First-principles data

r²SCAN run on perovskite TcCaO3 finished: volume of the conventional unit cell (Z = 4) = 231.8 Å³, volume per atom = 11.59 Å³
r2SCAN+U+rVV10 run on ReAlMnO7 in P-3 finished: volume of the conventional unit cell = 227.0 Å³, number of atoms in the cell = 20, volume per atom = 11.35 Å³
LDA run on ZnCdSi2As4 in I-4 finished: volume of the conventional unit cell = 356.7 Å³, number of formula units Z = 2, volume per atom = 22.29 Å³
r²SCAN run on AlLaS2 in Pmn21 finished: volume of the conventional unit cell = 175.0 Å³, number of atoms in the cell = 8
GGA-PBEsol run on YCo2B2 in I4/mmm finished: volume of the conventional unit cell = 114.2 Å³, number of formula units Z = 2
r²SCAN run on Al2GaY in P4/mmm finished: volume of the conventional unit cell (4 atoms) = 76.04 Å³
r2SCAN+U run on Th2Mo2O7 in Fd-3m finished: volume of the conventional unit cell = 1206 Å³, number of formula units Z = 8
r²SCAN run on V3TiC2N2 in P-6m2 (remark: doubtful) finished: volume of the conventional unit cell = 74.51 Å³, number of atoms in the cell = 8
r2SCAN+rVV10 run on VLi2O3Cl in P21/m finished: volume of the conventional unit cell (14 atoms) = 183.3 Å³, volume per atom = 13.09 Å³
r2SCAN+rVV10 run on Ni7Mn in Fm-3m finished: volume of the conventional unit cell (Z = 4) = 342.8 Å³, volume per atom = 10.71 Å³
r²SCAN run on MoFe4Ni15 in P4/mmm finished: volume of the conventional unit cell (Z = 1) = 220.2 Å³
r²SCAN run on Ru3Sc3Pa in R-3 finished: volume of the conventional unit cell (hexagonal axes) = 758.9 Å³, number of atoms in the cell = 42